Computed values

At the LDA level, cubic TiS2 (space group Fd-3m, cubic) shows a directionally averaged linear coefficient of thermal expansion (CTE) at room temperature of 13.45 ppm/°C, a Grüneisen γ(300 K) of 1.156, a Cp (300 K) of 67.20 J/(mol K) and a standard entropy at 298.15 K of 74.67 J/(mol K). Experimentally, TiS2 (A (low-temperature solid), P-3m1) has a heat capacity of 67.91 J/(mol K) (298 K). Experimentally, TiS2 (C6, P-3m1) has a linear thermal expansion coefficient of 9.6 10⁻⁶/K (along a, 298 K, Ti1+xS2, x near 0). Experimentally, TiS2 (α, P-3m1) has a standard entropy of 18.73 cal/(mol K) (298 K).
At the r2SCAN level, ordered GaAs0.75P0.25 (space group Cm, monoclinic) shows a directionally averaged linear coefficient of thermal expansion (CTE) at room temperature of 5.522 ppm/°C, a Grüneisen γ(300 K) of 0.735, a Cp (300 K) of 45.84 J/(mol K) and a standard entropy at 298.15 K of 61.28 J/(mol K).
According to PBEsol, Nb6SnIr (space group Pm-3, cubic) has a directionally averaged linear coefficient of thermal expansion (CTE) at room temperature of 6.875 ppm/°C, a Grüneisen γ(300 K) of 1.804, a Cp (300 K) of 197.76 J/(mol K) and a standard entropy at 298.15 K of 277.12 J/(mol K).
At the r2SCAN level, GeC3 (space group Imm2, orthorhombic) shows a directionally averaged linear coefficient of thermal expansion (CTE) at room temperature of 2.693 ppm/°C, a Grüneisen γ(300 K) of 0.876, a Cp (300 K) of 50.40 J/(mol K) and a standard entropy at 298.15 K of 34.672 J/(mol K).
According to LDA, MgGeN2 (space group R-3m, rhombohedral) has a directionally averaged linear coefficient of thermal expansion (CTE) at room temperature of 8.360 ppm/°C, a Grüneisen γ(300 K) of 1.678, a Cp (300 K) of 72.92 J/(mol K) and a standard entropy at 298.15 K of 56.56 J/(mol K).
According to PET-OMAD-S (machine-learned potential), Ru3Rh (space group Pm-3m) has a directionally averaged linear coefficient of thermal expansion (CTE) at room temperature of 7.830 ppm/°C, a Grüneisen γ(300 K) of 2.500, a Cp (300 K) of 95.44 J/(mol K) and a standard entropy at 298.15 K of 119.72 J/(mol K).
According to r2SCAN, B1 ZrC has a directionally averaged linear coefficient of thermal expansion (CTE) at room temperature of 5.710 ppm/°C, a Grüneisen γ(300 K) of 1.648, a Cp (300 K) of 38.12 J/(mol K) and a standard entropy at 298.15 K of 33.48 J/(mol K). When it is measured, the linear thermal expansion coefficient is 6.7 10⁻⁶/K (fcc), the heat capacity is 37.9 J/(mol K) (298 K) and the standard entropy is 33.32 J/(mol K) (298 K).
According to PBEsol, WC-type MoC has a directionally averaged linear coefficient of thermal expansion (CTE) at room temperature of 3.758 ppm/°C, a Grüneisen γ(300 K) of 1.476, a Cp (300 K) of 34.86 J/(mol K) and a standard entropy at 298.15 K of 26.44 J/(mol K). Measurements on MoC (hexagonal) find a linear thermal expansion coefficient of 5.76 10⁻⁶/K. Measurements on MoC (phase not stated) find a heat capacity of 30.9 J/(mol K) (298.15 K) and a standard entropy of 36.7 J/(mol K) (298.15 K).
At the PBEsol level, A15 Mo3Ge (space group Pm-3n) shows a directionally averaged linear coefficient of thermal expansion (CTE) at room temperature of 6.328 ppm/°C, a Grüneisen γ(300 K) of 1.873, a Cp (300 K) of 94.48 J/(mol K) and a standard entropy at 298.15 K of 113.72 J/(mol K).
According to PBEsol, PdPtAl4 (space group P4/mmm) has a directionally averaged linear coefficient of thermal expansion (CTE) at room temperature of 8.728 ppm/°C, a Grüneisen γ(300 K) of 1.517, a Cp (300 K) of 139.56 J/(mol K) and a standard entropy at 298.15 K of 174.00 J/(mol K).
According to PET-OMAD-S (machine-learned potential), Ba2SrSi6 (space group R-3, rhombohedral) has a directionally averaged linear coefficient of thermal expansion (CTE) at room temperature of 8.209 ppm/°C, a Grüneisen γ(300 K) of 0.792, a Cp (300 K) of 205.47 J/(mol K) and a standard entropy at 298.15 K of 280.80 J/(mol K).
At the PET-OMAD-S (machine-learned potential) level, PdPt3As8 (space group R-3) shows a directionally averaged linear coefficient of thermal expansion (CTE) at room temperature of 8.204 ppm/°C, a Grüneisen γ(300 K) of 1.549, a Cp (300 K) of 282.2 J/(mol K) and a standard entropy at 298.15 K of 369.6 J/(mol K).